We ran DFT-r2SCAN on tetragonal SrCa2Ag2 in I4/mmm and found that its small-sphere absorption in water over the 400–700 nm range is 63 μm²/μm³ and its small-sphere absorption in water over the 700–1350 nm range is 4.5 μm²/μm³.
When rhombohedral Hf2Pd3Au3 in R32 is calculated with DFT-r2SCAN, the small-sphere absorption in water over the 400–700 nm range is 11 μm²/μm³ and the small-sphere absorption in water over the 700–1350 nm range is 3.2 μm²/μm³.
We ran DFT-r2SCAN on Ba2AuZn3Sn4 in P-4m2 and found that its small-sphere absorption in water over the 400–700 nm range is 14 μm²/μm³ and its small-sphere absorption in water over the 700–1350 nm range is 7.0 μm²/μm³.
When tetragonal Sr2CaPd4As3 in P-4m2 is calculated with DFT-r2SCAN, the small-sphere absorption in water over the 400–700 nm range is 16 μm²/μm³ and the small-sphere absorption in water over the 700–1350 nm range is 8.7 μm²/μm³.
We ran DFT-r2SCAN on monoclinic Y2Pd2Si in C2/c and found that its small-sphere absorption in water over the 400–700 nm range is 21 μm²/μm³ and its small-sphere absorption in water over the 700–1350 nm range is 5.0 μm²/μm³.
We ran DFT-r2SCAN on hexagonal Ni2InAl in P63/mmc and found that its small-sphere absorption in water over the 400–700 nm range is 18 μm²/μm³ and its small-sphere absorption in water over the 700–1350 nm range is 9.7 μm²/μm³.
When orthorhombic Mg5Pt2Ag in Pbam is calculated with DFT-r2SCAN, the small-sphere absorption in water over the 400–700 nm range is 25 μm²/μm³ and the small-sphere absorption in water over the 700–1350 nm range is 1.9 μm²/μm³.
We ran DFT-r2SCAN on orthorhombic Pd2Pt5Sn in Pbam and found that its small-sphere absorption in water over the 400–700 nm range is 15 μm²/μm³ and its small-sphere absorption in water over the 700–1350 nm range is 3.2 μm²/μm³.